DFT results

Formula, Space group, Theory, Result
zinc-blende HgSe, F-43m, DFT (PBEsol), unit cell volume (Z = 4) 232.1 Å³; volume per atom 29.01 Å³
Rb3MgI5, I4/mcm, r²SCAN+rVV10, unit cell volume 1531 Å³; number of formula units Z 4; volume per atom 42.53 Å³
Ag4AlSc5, P4/mmm, HSE06 hybrid DFT, unit cell volume (Z = 1) 200.9 Å³; volume per atom 20.09 Å³
BaGa2Ge2O8, P2_1/c, r²SCAN0, unit cell volume 809.6 Å³; number of formula units Z 4